Calculated properties

compound	space group	case	method	remark	result
Ca2Cu4Se3S	Cm	-	r2SCAN	-	hole effective mass (harmonic mean over directions) 0.366 m_e; largest normal-mode wavenumber at the simulation cell's Brillouin-zone center 270.7 cm-1; energy of mixing ΔE_mix (reference states: CaCu₂S₂ and CaCu₂Se₂, both in space group P3̄m1) 4.136 meV/atom
In₂SnSe	I4̄2d	-	r2SCAN+rVV10	-	phonon free energy at 50 K 20 meV/atom; phonon free energy at 100 K 12 meV/atom; phonon free energy at 200 K -17 meV/atom; phonon free energy at 298 K -58 meV/atom; phonon free energy at 600 K -226 meV/atom; phonon free energy at 1000 K -510 meV/atom
CrCm₆Si₂S₁₄	P3	-	r2SCAN	-	total magnetization 0.00 μB per formula unit
C₁₀H₂₁Cl₂N₃OPt	P1̄	-	r2SCAN+rVV10	-	formation energy -0.27 eV atom⁻¹
IrTaO4	I41md	(211) surface	r2SCAN	may be polar	surface energy per unit area 1.70 J/m²
Ti₂CrIr₂AuAl₂	P4̄m2	-	r2SCAN	-	imaginary part of the interband dielectric function at 0.5 eV 48; imaginary part of the interband dielectric function at 0.75 eV 38; imaginary part of the interband dielectric function at 1 eV 29; imaginary part of the interband dielectric function at 1.25 eV 22; imaginary part of the interband dielectric function at 1.5 eV 19; imaginary part of the interband dielectric function at 2 eV 21
Mg3NiO4	Pm-3m	-	r2SCAN+U	-	upper limit of the phonon spectrum 660 cm-1; highest Γ-point LO phonon wavenumber 659 cm-1; DOS-weighted average phonon frequency ωav 381 cm-1; Debye temperature ΘD based on the mean phonon frequency ⟨ω⟩ 731 K; widest phononic band gap 0 cm-1; zero-point energy 70.9 meV/atom
ScMg₂Pd₂	C2/m	-	r2SCAN	-	number of 3d electrons per scandium atom in filled states 1.9; band center ε_3d − EF of occupied Sc states -2.20 eV; number of 4d electrons per palladium atom in filled states 9.5; band center ε_4d − EF of occupied Pd states -3.41 eV